r2SCAN gives tetragonal Sc$_{3}$Ni$_{2}$Ag (P4/mmm, tetragonal) an absorption cross section per unit volume of a small sphere in water from 400 to 700 nm of 22 μm²/μm³ and an absorption cross section per unit volume of a small sphere in water from 700 to 1350 nm of 8.9 μm²/μm³. r2SCAN gives tetragonal Ca$_{2}$NiIr$_{3}$Ga$_{4}$ (P-4m2, tetragonal) a density of electronic states at ε$_{F}$ of 0.34 per eV per atom. r2SCAN+rVV10 gives C14H16CdN2O6S (C2/c) a CBM effective mass of 5.40 m_0. r2SCAN gives BiGaO3 (Pcca) a lowest zone-centre optic mode frequency (negative when imaginary) of 19.86 cm^-1, a mean clamped-ion dielectric constant of 4.772 and a n$_{∞}$ (orientational average) of 2.184. r2SCAN predicts that hexagonal CaGaSn (P6$_{3}$/mmc, hexagonal) has a phonon energy at 50% accumulation of the 77 K electrical resistivity of 8.5 meV. r2SCAN gives Cs2CePd3F12 (R-3m) an electron density-of-states effective mass of 23 m_0, a N$_{C}$ (300 K) of 2.8e+21 cm⁻³, a spacing of the two lowest CBs of 0.01 eV, an effective hole mass of 5.2 m_0, a valence band DOS mass of 8.7 m_0 and an effective density of states for holes at T = 300 K of 6.4e+20 cm⁻³. r2SCAN predicts that hexagonal FePdS$_{2}$ (P-6m2, hexagonal) (P = 4 GPa) has a net magnetic moment μ of 0.61 μB/atom. r2SCAN predicts that orthorhombic KVO$_{3}$ (Pbcm, orthorhombic) has a K/G of 2.84, a speed of longitudinal sound waves of 4.03 km s⁻¹, a shear wave velocity of 1.97 km s⁻¹, an average sound speed v$_{avg}$ of 2.22 km s⁻¹, a Debye temperature of 264 K and a minimal lattice thermal conductivity (k$_{min}$) of 0.71 W/(m K). r2SCAN predicts that Sn3Si7 (I-4m2) (-1.5% biaxial strain in the (001) plane, other dimensions held) has a mean nearest-neighbour distance of 2.445 Å, a shortest bond length from Si to its first coordination sphere of 2.378 Å and a maximum distance from Si to its first-shell neighbors of 2.538 Å. self-consistent phonons (a learned potential corrected by r2SCAN+rVV10, on DFT's structure as the potential relaxed it when warm) gives triclinic Ir$_{4}$Ge$_{3}$As$_{2}$Se$_{3}$ (P1, triclinic) (temperature: 300) a SCPH lowest static phonon frequency of the superlattice at 300 K with an interatomic potential corrected to the r2SCAN level of 57 cm^-1, a static-limit frequency of the lowest-lying mode that doubles the unit cell, from SCPH at 300 K with a machine-learned potential corrected to the r2SCAN level of 60 cm^-1, a static ω(Γ) of the lowest optical branch at T = 300 K (SCPH, ML potential corrected to r2SCAN) of 95 cm^-1, a static ω of the lowest optical phonon at Γ (if polar, T = 300 K, SCPH, r²SCAN-corrected ML potential) of 95 cm^-1, a σ^A (300 K, SCPH, r²SCAN+rVV10-corrected ML potential) of 0.14 and a volume at 300 K from SCPH with an r2SCAN-corrected machine-learned potential of 17.93 Å3/atom. r2SCAN+U gives monoclinic FeTiV$_{4}$O$_{12}$ (C2, monoclinic) a calculated minimum direct band gap of 1.07 eV. r2SCAN gives triclinic Co$_{2}$Pd$_{2}$Pt$_{5}$ (P-1, triclinic) a D(E$_{F}$) with spin-orbit interaction of 0.90 per eV per atom. r2SCAN+U gives monoclinic CaLaV$_{2}$O$_{6}$ (Pm, monoclinic) a mean atoms-in-molecules (AIM) charge on Ca of 1.61 e, a mean atoms-in-molecules (AIM) charge on La of 2.15 e, a mean atoms-in-molecules (AIM) charge on V of 2.07 e and a mean atoms-in-molecules (AIM) charge on O of -1.32 e. r2SCAN predicts that trigonal Li$_{6}$Hf$_{2}$ZrN$_{6}$ (P-31m, trigonal) has a number of electrons in occupied 5d states per Hf atom of 2.1, a DOS-weighted average of E − E$_{VBM}$ over occupied Hf 5d states of -3.01 eV, a number of electrons in occupied 4d states per Zr atom of 2.1, a DOS-weighted average of E − E$_{VBM}$ over occupied Zr 4d states of -3.01 eV, a number of electrons in occupied 2p states per N atom of 4.5 and a DOS-weighted average of E − E$_{VBM}$ over occupied N 2p states of -2.29 eV. r2SCAN gives triclinic Ca$_{2}$Zn$_{7}$F$_{18}$ (P-1, triclinic) an electron effective mass m$_{e}$* at 13° to [101] of 0.53 m_0 and an electron effective mass perpendicular to that direction of 0.50 m_0. r2SCAN gives rhombohedral VMnCo$_{4}$Ga$_{2}$ (R-3m, rhombohedral) a bulk modulus B$_{0}$ of 189 GPa.